Ti3Pt2PdZn2Al (space group Amm2) by GGA-PBEsol → volume of the unit cell (Z = 2) 265.1 Å³
Li2ZnHfS4 (space group P-42m) by vdW-DF3-opt2 → volume of the unit cell (8 atoms) 169.5 Å³
rock-salt cesium chloride by optB86b-vdW → volume of the unit cell 330.6 Å³, number of formula units Z 4, volume per atom 41.32 Å³
Hg₄PbSeTe₄ (space group Imm2) by GGA-PBEsol → volume of the unit cell (20 atoms) 708.3 Å³
CuInO₄Sc₂ (space group P6̄m2) by DFT-LDA → volume of the unit cell 103.9 Å³, number of atoms in the cell 8
AsGa₂InP₂ (space group I4̄m2) by GGA-PBE → volume of the unit cell 283.4 Å³, number of atoms in the cell 12, volume per atom 23.62 Å³
pyrochlore lutetium pyrogermanate by r2SCAN meta-GGA → volume of the unit cell (88 atoms) 945.1 Å³
Ga2AlPAs2 (space group I-4m2) by GGA-PBE → volume of the unit cell (12 atoms) 272.2 Å³
half-Heusler InLiSn (space group F4̄3m) by r2SCAN meta-GGA → volume of the unit cell (12 atoms) 302.5 Å³
Mo₄NbRu (space group Cmmm) by SevenNet-l3i5 (machine-learned potential) → volume of the unit cell 191.9 Å³, number of atoms in the cell 12, volume per atom 15.99 Å³
Ge₃Pb₂Si (space group P3m1) by GGA-PBEsol → volume of the unit cell 167.3 Å³, number of formula units Z 1
As₄BaIn₄Sr (space group P3̄m1) by PET-OMat-S (machine-learned potential) → volume of the unit cell 303.1 Å³, number of formula units Z 1
PbS₅Zn₄ (space group I4̄m2) by GGA-PBEsol → volume of the unit cell (20 atoms) 431.6 Å³
Hf4C2AsSe (space group P-6m2) by GGA-PBEsol → volume of the unit cell 124.1 Å³, number of atoms in the cell 8
potassium tetratitanate (space group C2/m) by r2SCAN meta-GGA → volume of the unit cell 797.4 Å³, number of formula units Z 4
ordered Si₀.₅Ge₀.₅ (space group Ama2) by Tersoff (force field) → volume of the unit cell (16 atoms) 340.4 Å³